formula  space group  method  remark  result
monoclinic PTeS3  P2_1/m  r2SCAN+rVV10  -  total spin moment per formula unit 0.00 μB
orthorhombic As2Se3  Pnma  r2SCAN+D4  -  magnetic moment per formula unit 0.00 μB
monoclinic lithium nickel phosphide Li2NiP2  P2_1/c  r2SCAN+rVV10  -  net moment 0.00 μB/formula unit
monoclinic sodium calcium lead chloride NaCa2PbCl8  P2/m  r2SCAN+rVV10  -  net moment 0.00 μB/formula unit
trigonal barium strontium oxide BaSr2O3  P-3m1  HSE06  -  net magnetic moment 0.00 μB/formula unit
tetragonal gold copper iron arsenide AuCuFe2As2  P-4m2  RPBE  another spin order may be lower  total spin moment 4.86 μB/formula unit
monoclinic lithium lutetium ruthenium oxide LiLu2RuO6  P2_1/c  PBEsol+SOC  other calculations of this phase find no net moment  net moment per formula unit 2.98 μB
cubic Ti6Pd7Al16 intermetallic  Fm-3m  r²SCAN  -  total magnetic moment per formula unit 0.00 μB